First-principles data

| formula | space group | method | remark | magnetic moment [μB per formula unit] |
|---|---|---|---|---|
| orthorhombic InAl$_{3}$O$_{6}$ | Pna2$_{1}$, no. 33 | r2SCAN | - | 0.00 |
| trigonal Zr$_{3}$Tl$_{2}$B$_{4}$ | P-3m1, no. 164 | r2SCAN | - | 0.74 |
| tetragonal Ti$_{4}$NbAu$_{3}$ | P4/mmm, no. 123 | r2SCAN | - | 0.00 |
| orthorhombic MnCo$_{4}$Tl$_{2}$In | Pmmm, no. 47 | AM05 | another spin order may be lower | 5.84 |